Calculated properties

r2SCAN+U+rVV10 predicts that RbTiBr₃ (P1̄) has a vib. entropy (50 K) of 51.5 J/(mol K), a vib. entropy (100 K) of 109.5 J/(mol K), a vib. entropy (200 K) of 185.5 J/(mol K), a vib. entropy (298 K) of 233.0 J/(mol K), a vib. entropy (600 K) of 318.5 J/(mol K) and a vib. entropy (1000 K) of 382.0 J/(mol K). r2SCAN meta-GGA predicts that CdBeO₂ (Pna2₁) has a vib. entropy (50 K) of 6.8 J/(mol K), a vib. entropy (100 K) of 20.0 J/(mol K), a vib. entropy (200 K) of 46.4 J/(mol K), a vib. entropy (298 K) of 70.4 J/(mol K), a vib. entropy (600 K) of 127.2 J/(mol K) and a vib. entropy (1000 K) of 174.8 J/(mol K). r2SCAN meta-GGA predicts that Sc₃HfZr₄N₈ (R3̄m) has a distance to the convex hull of 10 meV/atom, a cohesive energy of 7.03 eV per atom, a D(EF) of 0.24 per eV per atom, a bare linear specific-heat coefficient γb of 8.8 mJ/(mol K²), a calculated density of 7.00 g/cc and a ΔHf (incl. SOC) of -2.061 eV per atom. r2SCAN meta-GGA predicts that eta-Ti₃N₂ (R3̄m) has a distance to the convex hull of 10 meV/atom, a cohesive energy of 6.39 eV per atom, a D(EF) of 0.35 per eV per atom, a bare linear specific-heat coefficient γb of 4.05 mJ/(mol K²) and a calculated density of 5.11 g/cc. r2SCAN meta-GGA gives Ba₈SrAu₅ (C2/m) a distance to the convex hull of 34 meV/atom, a cohesive energy of 3.08 eV per atom, a D(EF) of 0.68 per eV per atom, a bare linear specific-heat coefficient γb of 22.5 mJ/(mol K²), a calculated density of 5.47 g/cc and a ΔHf (incl. SOC) of -0.561 eV per atom. PBEsol+DMFT predicts that Fe₄CoMn₃ (P4/mmm) has an electronic specific heat coefficient of 57.880 mJ/(mol K²). r2SCAN meta-GGA gives VFeCoIr (Pmmm) a distance to the convex hull of 165 meV/atom, a cohesive energy of 5.54 eV per atom, a D(EF) of 0.73 per eV per atom, a bare linear specific-heat coefficient γb of 6.88 mJ/(mol K²), a calculated density of 11.89 g/cc and a ΔHf (incl. SOC) of -0.246 eV per atom. PBEsol+DMFT predicts that V₂TiZr₂N₅ (R3m) (-1.5% uniaxial strain along [0001]) has an electronic specific heat coefficient of 42.52 mJ/(mol K²). r2SCAN meta-GGA gives Fe₆BC (Pmc2₁) a distance to the convex hull of 97 meV/atom, a cohesive energy of 5.22 eV per atom, a D(EF) of 0.54 per eV per atom, a bare linear specific-heat coefficient γb of 10.08 mJ/(mol K²) and a calculated density of 7.63 g/cc. r2SCAN meta-GGA gives Ca₂Ni₆SiB (R3̄m) a distance to the convex hull of 51 meV/atom, a cohesive energy of 4.63 eV per atom, a D(EF) of 0.45 per eV per atom, a bare linear specific-heat coefficient γb of 10.5 mJ/(mol K²) and a calculated density of 5.60 g/cc. DFT (PBEsol) predicts that half-Heusler LiCdAs has a lowest zone-center optical phonon frequency (negative if imaginary) of 156.4 cm^-1, an orientation-averaged linear thermal expansion coefficient αL(300 K) of 16.16 ×10⁻⁶ K⁻¹, a Grüneisen parameter at 300 K of 1.339, a CP(T = 300 K) of 71.34 J/(mol K) and an entropy (298.15 K) of 103.35 J/(mol K). r2SCAN meta-GGA gives Ni₄Pt₃ (Immm) a distance to the convex hull of 6 meV/atom, a cohesive energy of 5.21 eV per atom, a D(EF) of 1.02 per eV per atom, a bare linear specific-heat coefficient γb of 16.87 mJ/(mol K²), a calculated density of 15.22 g/cc and a ΔHf (incl. SOC) of -0.107 eV per atom. r2SCAN meta-GGA gives HfCo4Zn (F-43m) a distance to the convex hull of 9 meV/atom, a cohesive energy of 4.63 eV per atom, a D(EF) of 1.11 per eV per atom, a bare linear specific-heat coefficient γb of 15.72 mJ/(mol K²), a calculated density of 10.37 g/cc and a ΔHf (incl. SOC) of -0.177 eV per atom. PBEsol+DMFT gives Co₂AgSn₄(0001) surface (R3̄m) (9.0 Å film) an electronic specific heat coefficient of 14.315 mJ/(mol K²). r2SCAN+rVV10 predicts that Ag2MgP2S6 (C2/c) has a Cv (T = 50 K) of 66 J/(mol K), a Cv (T = 100 K) of 133 J/(mol K), a Cv (T = 200 K) of 206 J/(mol K), a Cv (T = 298 K) of 236 J/(mol K), a Cv (T = 600 K) of 263 J/(mol K) and a Cv (T = 1000 K) of 271 J/(mol K). r2SCAN meta-GGA gives Ru₅Pt₄ (I4/mmm) a distance to the convex hull of 14 meV/atom, a cohesive energy of 6.04 eV per atom, a D(EF) of 0.85 per eV per atom, a bare linear specific-heat coefficient γb of 18.00 mJ/(mol K²), a calculated density of 16.63 g/cc and a ΔHf (incl. SOC) of -0.016 eV per atom. r2SCAN meta-GGA predicts that CaYAg₂ (P4/mmm) has a distance to the convex hull of 13 meV/atom, a cohesive energy of 3.29 eV per atom, a D(EF) of 0.68 per eV per atom, a bare linear specific-heat coefficient γb of 6.40 mJ/(mol K²) and a calculated density of 5.83 g/cc. r2SCAN, harmonic gives HfPd₂ (I4/mmm) an upper-to-lower edge frequency ratio of the lowest phonon band gap (r2SCAN, 1 if no gap) of 1.05, a r2SCAN-calculated energy of zero-point motion of 22.2 meV/atom and a phonon entropy at 298 K calculated with r2SCAN of 121.8 J/(mol K). r2SCAN meta-GGA predicts that Mg₈Zn (I4/mmm) has a distance to the convex hull of 42 meV/atom, a cohesive energy of 1.67 eV per atom, a D(EF) of 0.40 per eV per atom, a bare linear specific-heat coefficient γb of 8.55 mJ/(mol K²) and a calculated density of 2.24 g/cc. PBEsol+DMFT predicts that NiGe3S2Te2 (R-3m) (on the lattice of SnGe3S2Te2) has an electronic specific heat coefficient of 18.640 mJ/(mol K²). r2SCAN meta-GGA gives Ti₇Pd (I4/mmm) a distance to the convex hull of 54 meV/atom, a cohesive energy of 4.73 eV per atom, a D(EF) of 0.73 per eV per atom, a bare linear specific-heat coefficient γb of 13.68 mJ/(mol K²) and a calculated density of 5.44 g/cc. Experimentally, Fe3Se4 (monoclinic, pseudo NiAs type, C2/m) has a density of 6.52 g/cm³ (powder, 293 K, X-ray density from cell, neutron diffraction). r2SCAN meta-GGA predicts that Fe3Se4 (P-1) has a distance to the convex hull of 108 meV/atom, a cohesive energy of 3.75 eV per atom, a D(EF) of 0.31 per eV per atom, a bare linear specific-heat coefficient γb of 5.11 mJ/(mol K²) and a calculated density of 5.56 g/cc. PBEsol+DMFT gives ScPd₄Au (Cmmm) an electronic specific heat coefficient of 4.824 mJ/(mol K²). r2SCAN+DMFT at 600 K with a fixed double counting gives HfTi₃C₄ (Pm3̄m) a minimum of the magnetic-ion character at the VBM and at the CBM (DMFT, 0 if gapless or if the gap is set by a wide band) of 0.00 % and an electronic heat capacity coefficient by DMFT of 2.296 mJ/(mol K²).